DFT (PBEsol) run on Pb4HgZnTe6 (space group P3m1) finished: conventional cell volume = 474.3 Å³, number of formula units Z = 1, volume per atom = 39.53 Å³
TM run on AuNaP2 (space group Cm) (remark: doubtful: the cell isn't fully relaxed) finished: cell volume = 176.3 Å³, number of formula units Z = 2
revTPSS run on BaV2O8Se (space group Pnma) finished: cell volume = 688.8 Å³, number of atoms in the cell = 48
PET-MAD-S 1.6 (machine-learned potential) run on Al4CuRu (space group R-3m) finished: volume of the unit cell (hexagonal axes, Z = 3) = 294.5 Å³, volume per atom = 16.36 Å³
r2SCAN meta-GGA run on Ir2Rh3CoP3 (space group P4/nmm) finished: volume of the unit cell (18 atoms) = 245.2 Å³
rVV10 run on MoTe3S8 (space group R-3m) finished: cell volume V (hexagonal axes) = 883.8 Å³, number of atoms in the cell = 36
SevenNet-0 (machine-learned potential) run on CdB2GeO6 (space group R-3) finished: volume of the unit cell (hexagonal axes) = 303.5 Å³, number of atoms in the cell = 30
HSE06 hybrid DFT run on Ga2Cu2SeTe3 (space group C2) finished: volume of the unit cell = 419.4 Å³, number of formula units Z = 2, volume per atom = 26.21 Å³
HSE06 hybrid DFT run on CdBi2O4 (space group I4_1/amd) finished: cell volume = 2033 Å³, number of formula units Z = 16
r2SCAN+U run on nickel oxyhydroxide (space group P2_1) finished: volume of the unit cell = 66.72 Å³, number of formula units Z = 2
optB86b-vdW run on BiSeI (space group P63mc) finished: unit cell volume = 207.1 Å³, number of atoms in the cell = 6
PET-OMat-S (machine-learned potential) run on Bi2KRbCs4 (space group P-62m) finished: unit-cell volume = 1368 Å³, number of formula units Z = 3
r2SCAN meta-GGA run on AgP4Br (space group P2_1) finished: unit cell volume = 276.6 Å³, number of atoms in the cell = 12
r2SCAN+rVV10 run on SrCu2GeSe4 (space group Ama2) finished: unit-cell volume (Z = 4) = 749.8 Å³
MACE-MPA-0 (machine-learned potential) run on TlCsI2 (space group P4/mmm) finished: cell volume = 178.2 Å³, number of atoms in the cell = 4
HSE06 hybrid DFT run on GaAlHg4Cu10 (space group Cmmm) finished: volume of the unit cell = 465.3 Å³, number of atoms in the cell = 32